Simulation summary

Q: What does r2SCAN meta-GGA give for W$_3$V$_3$B$_8$ (Pmm2)?
A: The shear modulus is 230 GPa, the modulus of elasticity is 557 GPa, the lateral contraction ratio ν is 0.21, the D$_{calc}$ is 10.3 g/cm^3, the incompressibility K is 319 GPa and the universal elastic anisotropy (A$_U$) is 0.09.

Task: estimate the r2SCAN meta-GGA result for AlZnZrSc (P4mm).
Answer: shear modulus 49.3 GPa, modulus of elasticity 126 GPa, lateral contraction ratio ν 0.28, D$_{calc}$ 5.06 g/cm^3, incompressibility K 96.9 GPa and universal elastic anisotropy (A$_U$) 3.2

Q: What does r2SCAN+rVV10 give for (C$_4$H$_{10}$N$_2$)(C$_6$H$_6$O$_2$) (P$\bar{1}$)?
A: The shear modulus is 7.0 GPa, the modulus of elasticity is 18.5 GPa, the lateral contraction ratio ν is 0.31, the D$_{calc}$ is 1.38 g/cm^3, the incompressibility K is 13.8 GPa and the universal elastic anisotropy (A$_U$) is 6.6.

Task: estimate the r2SCAN meta-GGA result for NbLiO$_2$ (R3m).
Answer: shear modulus 83.3 GPa, modulus of elasticity 213 GPa, lateral contraction ratio ν 0.28, D$_{calc}$ 5.69 g/cm^3, incompressibility K 155 GPa and universal elastic anisotropy (A$_U$) 5.4

Q: What does r2SCAN+U give for Cr$_2$MgO$_6$ (Amm2)?
A: The shear modulus is 21.4 GPa, the modulus of elasticity is 58.1 GPa, the lateral contraction ratio ν is 0.36, the D$_{calc}$ is 2.84 g/cm^3, the incompressibility K is 63.0 GPa and the universal elastic anisotropy (A$_U$) is 6.7.

Q: What does r2SCAN+U give for Mo$_2$CrF$_9$ (Cmcm)?
A: The shear modulus is 24 GPa and the modulus of elasticity is 57 GPa.

Task: estimate the r2SCAN meta-GGA result for NbHfB$_3$ (Cmcm).
Answer: shear modulus 231 GPa, modulus of elasticity 537 GPa, lateral contraction ratio ν 0.16, D$_{calc}$ 9.62 g/cm^3, incompressibility K 264 GPa and universal elastic anisotropy (A$_U$) 0.11

Q: What does r2SCAN meta-GGA give for Ga$_4$Ti$_2$Zr (I4/mmm)?
A: The shear modulus is 76.0 GPa, the modulus of elasticity is 189 GPa, the lateral contraction ratio ν is 0.25, the D$_{calc}$ is 6.68 g/cm^3, the incompressibility K is 123 GPa and the universal elastic anisotropy (A$_U$) is 0.41.

Task: estimate the r2SCAN meta-GGA result for GaNb$_4$C$_2$ (Cmcm).
Answer: shear modulus 108 GPa, modulus of elasticity 279 GPa, lateral contraction ratio ν 0.29, D$_{calc}$ 7.91 g/cm^3, incompressibility K 224 GPa and universal elastic anisotropy (A$_U$) 0.71

Task: estimate the r2SCAN meta-GGA result for Ca2CoGa4Ge2 (I4/mmm).
Answer: shear modulus 40.7 GPa, modulus of elasticity 103 GPa, lateral contraction ratio ν 0.26, D$_{calc}$ 5.49 g/cm^3, incompressibility K 70.5 GPa and universal elastic anisotropy (A$_U$) 0.11

Q: What does r2SCAN+U+rVV10 give for MoGaF$_6$ (R$\bar{3}$)?
A: The shear modulus is 34 GPa and the modulus of elasticity is 81 GPa.

Q: What does r2SCAN meta-GGA give for CuSc$_2$Si$_3$ (Fmmm)?
A: The shear modulus is 73.9 GPa, the modulus of elasticity is 182 GPa, the lateral contraction ratio ν is 0.23, the D$_{calc}$ is 4.00 g/cm^3, the incompressibility K is 105 GPa and the universal elastic anisotropy (A$_U$) is 0.30.